At the r2SCAN+DMFT at 600 K, paramagnetic level, Mo2O5 (molybdenum pentoxide) [C2/c, no. 15] (double counting: following, kelvin: 600) shows a largest dynamically screened local magnetic moment along a single axis in the paramagnetic phase (DMFT) of 2.50 μ_B and a maximum DMFT instantaneous local moment √⟨m_z²⟩ of 2.73 μ_B.